Simulation summary

- SnGe2Si5 [I-42m]: GGA-PBEsol volume of the unit cell (16 atoms) 357.0 Å³
- monoclinic Ba1 Cd1 Cs2 S4 Zn1 [Cm, No. 8]: HSE volume of the unit cell (18 atoms) 570.9 Å³
- monoclinic Al1 Mn1 O5 P1 [P21/c, No. 14]: r2SCAN+U volume of the unit cell (Z = 4) 419.5 Å³
- LaMgIr3Si [P-6m2]: r²SCAN volume of the unit cell (6 atoms) 105.2 Å³
- trigonal Hf2 S1 Se2 Te1 [P3m1, No. 156]: PBE+D3(BJ) volume of the unit cell 147.2 Å³, number of atoms in the cell 6
- CoPt2PdSi4 [Pm]: r²SCAN volume of the unit cell (8 atoms) 112.5 Å³
- monoclinic Au1 O4 Ta1 [C2/c, No. 15]: r²SCAN volume of the unit cell 323.3 Å³, number of formula units Z 4
- tetragonal ScNbO4 (scandium niobate) [P-4m2, No. 115]: MACE-MPA-0+D3(BJ) (machine-learned potential) volume of the unit cell (Z = 1) 63.80 Å³
- rhombohedral S2 Tl1 Y1 [R-3m, No. 166]: GGA-PBE volume of the unit cell (hexagonal axes) 316.8 Å³, number of formula units Z 3, volume per atom 26.40 Å³
- orthorhombic TeO2 (tellurium dioxide) [Fdd2, No. 43]: PET-OMAD-S (machine-learned potential) (remark: doubtful: it relaxed to a cell whose proportions differ from the given one's by over 8%) volume of the unit cell 370.5 Å³, number of formula units Z 8
- Sc2AlN3 [P-3m1]: BLYP volume of the unit cell 65.20 Å³, number of atoms in the cell 6
- tetragonal Ge7 Hf6 Se7 [I4/mmm, No. 139]: r2SCAN+rVV10 volume of the unit cell (40 atoms) 766.4 Å³
- InAl3BAs5 [Cm]: GGA-PBEsol volume of the unit cell (Z = 2) 434.5 Å³
- Ni6O7 [P1]: HSE volume of the unit cell 123.4 Å³, number of formula units Z 1
- tetragonal Ni1 Ti4 Zn1 [P4/mmm, No. 123]: r2SCAN+rVV10 volume of the unit cell 90.75 Å³, number of atoms in the cell 6, volume per atom 15.13 Å³
- hollandite titania [I4/m, No. 87]: PET-OMat-S (machine-learned potential) volume of the unit cell (24 atoms) 316.3 Å³
- monoclinic Co1 Pt2 Se6 [C2/m, No. 12]: r2SCAN+rVV10 volume of the unit cell (Z = 2) 376.9 Å³
- orthorhombic Ag1 Cu5 Ni2 [Pmm2, No. 25]: EAM (force field) volume of the unit cell (Z = 1) 100.3 Å³
- tetragonal Ag1 Br3 Rb1 [I4/m, No. 87]: PET-OMat-S (machine-learned potential) volume of the unit cell (Z = 4) 666.5 Å³
- rhombohedral Cl1 Cs1 F6 [R-3m, No. 166]: r²SCAN volume of the unit cell (hexagonal axes) 429.8 Å³, number of formula units Z 3
- orthorhombic Ca1 Co2 La6 [Immm, No. 71]: r²SCAN volume of the unit cell 1130 Å³, number of atoms in the cell 36, volume per atom 31.39 Å³
- rhombohedral B2 N2 Sc1 Zr2 [R-3m, No. 166]: r²SCAN volume of the unit cell (hexagonal axes, Z = 3) 233.3 Å³
- orthorhombic Cr2 Mo1 O9 [Cmmm, No. 65]: GGA-PBE volume of the unit cell 328.6 Å³, number of atoms in the cell 24
- orthorhombic Ca1 O7 Sr2 V2 [Amm2, No. 38]: PET-OMAD-S (machine-learned potential) volume of the unit cell 565.7 Å³, number of atoms in the cell 48
- tetragonal Cr1 Fe1 V4 [P4/mmm, No. 123]: HSEsol volume of the unit cell 70.51 Å³, number of formula units Z 1, volume per atom 11.75 Å³
- trigonal As1 Au1 Pb1 [P3m1, No. 156]: r2SCAN+rVV10 volume of the unit cell (3 atoms) 71.98 Å³, volume per atom 23.99 Å³
- hexagonal Hf5 Si3 [P63/mcm, No. 193]: PET-OMAD-S (machine-learned potential) volume of the unit cell 288.8 Å³, number of formula units Z 2
- tetragonal Ni1 Rh2 V1 [P4/mmm, No. 123]: GAM volume of the unit cell (4 atoms) 52.34 Å³
- tetragonal Ce1 Rb1 Se4 Sn1 [P4/nbm, No. 125]: r²SCAN volume of the unit cell (14 atoms) 454.3 Å³, volume per atom 32.45 Å³
- CaAg3 [R-3m]: r²SCAN volume of the unit cell (hexagonal axes, Z = 9) 766.4 Å³
- tetragonal Co8 Fe1 [I4/mmm, No. 139]: r²SCAN volume of the unit cell (18 atoms) 197.3 Å³
- monoclinic Al1 B3 N3 Sb1 [Pm, No. 6]: GGA-PBEsol volume of the unit cell 89.94 Å³, number of formula units Z 1